DFT results

Within r2SCAN+U, a random substitutional alloy of ZnFe$_{0.5}$V$_{1.5}$O$_{4}$ in I4$_{1}$/a, No. 88 is found to have a mass density of 5.20 g/cm³.
intermetallic LaRh$_{3}$Pb$_{2}$ in P6/mmm, No. 191 was studied in r2SCAN meta-GGA, where its mass density equals 11.26 g/cm³, its decomposition energy (negative if stable) equals 108 meV/atom, its cohesion energy equals 4.69 eV/atom and its N(E$_{F}$) equals 0.40 per eV per atom.
Within r2SCAN meta-GGA, SrMgPt2Al in I-4m2 is found to have a mass density of 8.555 g/cm³, a mean NN distance of 2.734 angstrom, a unit-cell parameter a of 4.232 angstrom, a c of 11.47 angstrom and a mean Sr-site bond distance (CN = 16) of 3.426 angstrom.
YNiBO$_{4}$ in P$\bar{3}$m1, No. 164 was studied in r2SCAN+U, where its mass density equals 5.33 g/cm³ and its decomposition energy (negative if stable) equals 337 meV/atom.
Within r2SCAN+U, orthorhombic yttrium nickelate is found to have a mass density of 6.12 g/cm³.
Within r2SCAN+rVV10, Mg$_{2}$GaSbN$_{4}$ in Pmn2$_{1}$, No. 31 is found to have a mass density of 4.82 g/cm³, a decomposition energy (negative if stable) of 22 meV/atom and a cohesion energy of 4.19 eV/atom.
amorphous silicon magnesium oxynitride (Si$_{0.82}$Mg$_{0.18}$O$_{0.465}$N$_{0.903}$) was studied in r2SCAN+rVV10 (remark: a learned potential made the glass), where its ρ equals 2.927 g/cm³, its elastic modulus equals 187.852 GPa, its average number of nearest neighbors per cation equals 4.163, its mean bond length ⟨d⟩ equals 1.796 angstrom and its per-atom formation energy equals -1.667 eV/atom.
intermetallic CaMg$_{3}$Au in P2$_{1}$/m, No. 11 was studied in r2SCAN meta-GGA (remark: elastically unstable), where its mass density equals 4.31 g/cm³.
AuNCO in R$\bar{3}$, No. 148 was studied in r2SCAN+D3(BJ), where its mass density equals 5.727 g/cm³, its mean NN distance equals 1.411 angstrom, its unit-cell parameter a equals 16.17 angstrom, its c equals 5.506 angstrom and its mean Au-site bond distance (CN = 2) equals 2.062 angstrom.
Pt12Si5 in I4/m was studied in r2SCAN meta-GGA, where its mass density equals 16.4 g/cm³. In experiments on it, the density is 16.11 g/cm³ (β, Ni12P5 type).
Within r2SCAN meta-GGA, Zr3Pt4P4 in I-42m is found to have a mass density of 9.145 g/cm³, a mean NN distance of 2.559 angstrom, a unit-cell parameter a of 6.024 angstrom, a c of 11.79 angstrom and an average distance from the P site to the atoms in its nearest-neighbour shell of 2.720 angstrom.
Within DFT (PBEsol), YZrSb (yttrium zirconium antimonide) in I4/mmm, No. 139 is found to have a mass density of 6.86 g/cm³, a decomposition energy (negative if stable) of -18 meV/atom and a N(E$_{F}$) of 0.92 per eV per atom.